Calculations on a hole trapped by its own lattice distortion in GeAsSe [Pnna] with r²SCAN+rVV10 (remark: no self-trapped carrier was found) yield a polaron binding energy of 0.00 eV. With r2SCAN meta-GGA, we obtain for an excess electron self-trapped as a small polaron in Cu$_{2}$SiSeS$_{2}$ [Imm2] (remark: no self-trapped carrier was found) a polaron binding energy of 0.00 eV. With r²SCAN+rVV10, we obtain for a self-trapped electron in Cs2Te3 [Cmc21] (remark: no self-trapped carrier was found) a polaron binding energy of 0.00 eV. Calculations on an excess electron self-trapped as a small polaron in Cd$_{3}$Se$_{2}$S [Cc] with r²SCAN+rVV10 (remark: no self-trapped carrier was found) yield a polaron binding energy of 0.00 eV.